Computed values

- tetragonal SiU3: LDA unit-cell volume 289.1 Å³, number of atoms in the cell 16, volume per atom 18.07 Å³
- In3AuSb4 (space group I-42m): WC unit-cell volume (Z = 2) 540.2 Å³